Q: What does r2SCAN+D4 give for wurtzite InAs (space group P6_3mc)?
A: The unit cell volume is 112.8 Å³, the number of atoms in the cell is 4 and the volume per atom is 28.20 Å³.

Task: estimate the r2SCAN+U result for Ba2MgMoO6 (space group Fm-3m).
Answer: unit cell volume 531.2 Å³ and number of atoms in the cell 40

Task: estimate the SOGGA result for Ta2Ti3Mn (space group R-3m).
Answer: unit cell volume (hexagonal axes) 278.1 Å³ and number of atoms in the cell 18

Q: What does r2SCAN meta-GGA give for BeZnSi2P4 (space group C2)?
A: The unit cell volume is 568.6 Å³, the number of formula units Z is 4 and the volume per atom is 17.77 Å³.

Q: What does r2SCAN meta-GGA give for Ba2Sr2SiGe (space group P-4m2)?
A: The conventional cell volume is 241.9 Å³ and the number of formula units Z is 1.

Task: estimate the r2SCAN+rVV10 result for C15H20O2 (space group Cc).
Answer: unit cell volume (148 atoms) 1295 Å³

Task: estimate the r2SCAN meta-GGA result for V2Pd8Zn (space group C2/m).
Answer: unit-cell volume 320.5 Å³ and number of atoms in the cell 22

Q: What does MACE-MPA-0 (machine-learned potential) give for Ca3Ag8 (space group Im-3m)?
A: The unit cell volume is 1019 Å³, the number of formula units Z is 4 and the volume per atom is 23.17 Å³.

Task: estimate the SevenNet-0 (machine-learned potential) result for Sr4As (space group Pm-3m).
Answer: conventional cell volume 241.1 Å³ and number of atoms in the cell 5

Q: What does r2SCAN meta-GGA give for Ba2CaRuO6 (space group Fm-3m) (remark: not the ground state)?
A: The unit cell volume is 580.7 Å³ and the number of atoms in the cell is 40.

Task: estimate the DFT (PBEsol) result for Co2Si (space group P-62m).
Answer: cell volume V 97.93 Å³ and number of atoms in the cell 9

Task: estimate the r2SCAN+rVV10 result for ScAl2N3 (space group R3m).
Answer: unit-cell volume (hexagonal axes, 18 atoms) 197.6 Å³ and volume per atom 10.98 Å³

Task: estimate the HISS+SOC result for HfNbC (space group R3m).
Answer: unit cell volume (hexagonal axes) 135.0 Å³ and number of atoms in the cell 9

Q: What does r2SCAN meta-GGA give for PbGe2O6 (space group P-31m)?
A: The cell volume V is 97.11 Å³ and the number of formula units Z is 1.

Q: What does r2SCAN meta-GGA give for YNiIn2 (space group Cmcm)?
A: The conventional cell volume (Z = 4) is 329.5 Å³.

Task: estimate the DFT (PBEsol) result for Cd2PI (space group P3m1).
Answer: conventional cell volume 123.9 Å³ and number of formula units Z 1